1. crystalline Zr$_{3}$Nb deposited on a-ZrO$_{2}$, interfacial oxygen 4.5 nm⁻²: r2SCAN with HSE06 band edges (remark: a learned potential made the glass; doubtful) p-type barrier height 4.265 eV
2. Sc on amorphous Al2O3: r2SCAN with HSE06 band edges (remark: a learned potential made the glass; doubtful) p-type barrier height 4.902 eV
3. Ir3W on amorphous ZrO2: r2SCAN with HSE06 band edges (remark: a learned potential made the glass; doubtful) p-type barrier height 3.292 eV
4. Lu3Pd on amorphous HfO2: r2SCAN with HSE06 band edges (remark: a learned potential made the glass; doubtful) p-type barrier height 4.616 eV
5. In$_{3}$Al deposited on a-SiO$_{2}$: r2SCAN with HSE06 band edges (remark: a learned potential made the glass; doubtful) p-type barrier height 5.29 eV
6. a-Ge$_{0.9}$Zr$_{0.1}$O$_{2}$/4H-SiC interface: r2SCAN with hybrid band edges (remark: a learned potential made the glass) hole barrier height 3.153 eV
7. InAlP$_{2}$(001) with a Ca overlayer: r2SCAN with HSE06 band edges (remark: this method failed a lab check: a barrier's change between two contacts on one III–V crystal; this method failed a lab check: a barrier's change between two nitrides or other such compounds on Si or Ge) p-type barrier height 2.12 eV
8. CrHf deposited on a-HfO$_{2}$: r2SCAN with HSE06 band edges (remark: a learned potential made the glass; doubtful) p-type barrier height 4.37 eV
9. amorphous Al0.8Sn0.2O1.6 on GaN: r2SCAN with hybrid band edges (remark: a learned potential made the glass) hole barrier height 1.509 eV
10. Re$_{3}$Lu deposited on a-HfO$_{2}$: r2SCAN with HSE06 band edges (remark: a learned potential made the glass; doubtful) p-type barrier height 4.38 eV
11. Pd$_{3}$Hf deposited on a-Al$_{2}$O$_{3}$: r2SCAN with HSE06 band edges (remark: a learned potential made the glass; doubtful) p-type barrier height 3.98 eV
12. a-Dy$_{0.6}$Si$_{0.4}$O$_{1.24}$N$_{0.31}$/GaN interface: r2SCAN with hybrid band edges (remark: a learned potential made the glass; 4f levels left out) hole barrier height 0.25 eV
13. crystalline Nb$_{3}$Mg deposited on a-ZrO$_{2}$, interfacial oxygen 2 nm⁻²: r2SCAN with HSE06 band edges (remark: a learned potential made the glass; doubtful) p-type barrier height 4.196 eV
14. crystalline Ti$_{3}$YN$_{4}$ deposited on a-HfO$_{2}$, interfacial oxygen 2 nm⁻²: r2SCAN with HSE06 band edges (remark: a learned potential made the glass; doubtful) p-type barrier height 3.716 eV
15. InGaAs$_{2}$(110) with an YB$_{12}$ overlayer: r2SCAN with HSE06 band edges (remark: this method failed its lab check) p-type barrier height 0.70 eV
16. crystalline Ru$_{3}$Al deposited on a-Al$_{2}$O$_{3}$, interfacial oxygen 7 nm⁻²: r2SCAN with HSE06 band edges (remark: a learned potential made the glass; doubtful) p-type barrier height 3.341 eV
17. ML BiOI on a TaN(100) electrode: r2SCAN+rVV10 with HSE06 band edges (remark: this method failed a lab check: a barrier's change between two contacts, against spectra) p-type barrier height 2.85 eV
18. BeRu on amorphous ZrO2: r2SCAN with HSE06 band edges (remark: a learned potential made the glass; doubtful) p-type barrier height 3.74 eV
19. crystalline OsPt deposited on a-ZrO$_{2}$, interfacial oxygen 7 nm⁻²: r2SCAN with HSE06 band edges (remark: a learned potential made the glass; doubtful) p-type barrier height 1.906 eV
20. Al$_{3}$Mo deposited on a-ZrO$_{2}$: r2SCAN with HSE06 band edges (remark: a learned potential made the glass; doubtful) p-type barrier height 4.17 eV
21. AuBa on amorphous SiO2: r2SCAN with HSE06 band edges (remark: a learned potential made the glass; doubtful) p-type barrier height 6.32 eV
22. Nb$_{3}$Sb deposited on a-ZrO$_{2}$: r2SCAN with HSE06 band edges (remark: a learned potential made the glass; doubtful) p-type barrier height 3.88 eV
23. amorphous Be0.9Zr0.1O1.1 on GaN: r2SCAN with hybrid band edges (remark: a learned potential made the glass) hole barrier height 1.781 eV
24. crystalline Ti$_{3}$W deposited on a-Al$_{2}$O$_{3}$, interfacial oxygen 4.5 nm⁻²: r2SCAN with HSE06 band edges (remark: a learned potential made the glass; doubtful) p-type barrier height 4.463 eV
25. Ru$_{3}$Ca deposited on a-Al$_{2}$O$_{3}$: r2SCAN with HSE06 band edges (remark: a learned potential made the glass; doubtful) p-type barrier height 4.97 eV
26. largely disordered Al$_{3}$Pb deposited on a-HfO$_{2}$, interfacial oxygen 4.5 nm⁻²: r2SCAN with HSE06 band edges (remark: a learned potential made the glass; doubtful) p-type barrier height 4.363 eV
27. amorphous Si0.8Al0.2O0.76N0.76 on 4H-SiC: r2SCAN with hybrid band edges (remark: a learned potential made the glass) hole barrier height 1.038 eV
28. a-Y$_{0.6}$P$_{0.4}$O$_{1.9}$/4H-SiC interface: r2SCAN with hybrid band edges (remark: a learned potential made the glass) hole barrier height 2.56 eV
29. Pt$_{3}$Bi deposited on a-SiO$_{2}$: r2SCAN with HSE06 band edges (remark: a learned potential made the glass; doubtful) p-type barrier height 5.15 eV
30. crystalline Mo3NbC4 on amorphous ZrO2 with 2 O/nm² between them: r2SCAN with HSE06 band edges (remark: a learned potential made the glass; doubtful) p-type barrier height 3.836 eV
31. Ru$_{3}$In deposited on a-ZrO$_{2}$: r2SCAN with HSE06 band edges (remark: a learned potential made the glass; doubtful) p-type barrier height 3.695 eV
32. Ni$_{3}$P(110) on top of SnS(100): r2SCAN+rVV10 with HSE06 band edges (remark: this method failed a lab check: a barrier's change between two metals on one substrate) p-type barrier height 0.76 eV